Simulation summary

Q: What does r2SCAN+rVV10 give for SrRhBi2 (space group Immm)?
A: The field gradient Vzz (Rh) is -3.80 ×10²¹ V/m² and the field gradient's asymmetry (Rh) is 0.57.

Task: estimate the r2SCAN meta-GGA result for monoclinic Zn$_3$SiGe$_2$P$_6$ (space group C2, No. 5).
Answer: volume 19.5 Å³ per atom

Task: estimate the r2SCAN+rVV10 result for triclinic C$_{10}$H$_9$I$_3$N$_2$ (space group P-1, No. 2).
Answer: hole mass (at 5° from b) 1.9 m_e, hole mass (at 22° from the normal to the bc plane) 2.0 m_e and hole mass (normal to the ab plane) 25 m_e

Q: What does r2SCAN meta-GGA give for monoclinic PdNb$_3$O$_8$ (space group Cm, No. 8)?
A: The mean distance from the Pd site to its 6 nearest neighbours is 2.534 Å.

Q: What does GGA-PBEsol give for Li2Ga2SeTe3 (space group C2)?
A: The volume is 27.6 Å³ per atom.

Task: estimate the r2SCAN meta-GGA result for orthorhombic indium tellurate (space group Pnnm, No. 58).
Answer: rms displacement at 298 K (O, a) 0.089 Å, rms displacement at 298 K (O, b) 0.075 Å and rms displacement at 298 K (O, c) 0.083 Å

Task: estimate the r2SCAN meta-GGA result for Y2Sc4S9 (space group P-3c1).
Answer: nearest neighbours (Sc–S) 2.57 Å and nearest neighbours (Y–S) 2.69 Å

Task: estimate the r2SCAN+rVV10 result for tetragonal GdCsTe$_4$ (space group P4/nbm, No. 125).
Answer: shear modulus 17.9 GPa, Young's modulus 44.9 GPa, Poisson ratio 0.25, density 5.96 g/cm³, hydrostatic bulk modulus 29.2 GPa and universal anisotropy index 1.2

Task: estimate the r2SCAN+rVV10 result for ruthenium aluminide (110) on B-terminated niobium diboride (0001).
Answer: work of separation 4.42 J/m², work of adhesion (at most twice the metal's surface energy) 4.42 J/m², contact angle 50 degrees and spacing 1.76 Å

Q: What does r2SCAN meta-GGA give for tetragonal PtFe$_3$Ti$_4$ (space group P4/mmm, No. 123)?
A: The nearest neighbours (Ti–Fe) is 2.60 Å and the nearest neighbours (Ti–Pt) is 2.67 Å.

Task: estimate the r2SCAN meta-GGA result for trigonal Cr$_3$TiGe$_2$C$_2$ (space group P3m1, No. 156).
Answer: permittivity at 633 nm (ε1) 4.0 and permittivity at 633 nm (ε2) 22

Task: estimate the HSE06 hybrid DFT result for hexagonal InCu$_2$AgPd$_2$ (space group P-6m2, No. 187) (at 4 GPa).
Answer: density of states within about 0.2 eV of the Fermi level 0.246 states/eV per atom